{"formula": "RbBiZnS3", "sg": "P21/m", "xc": "r2SCAN+rVV10", "electron density-of-states effective mass [m_0]": 1.1, "conduction-band effective DOS at 300 K [per cm³]": 2.9e+19, "energy offset of the second conduction band from the first [eV]": 0.58, "m_h [m_0]": 1.7, "hole density-of-states effective mass [m_0]": 6.5, "hole effective density of states (Nv) at 300 K [per cm³]": 4.2e+20}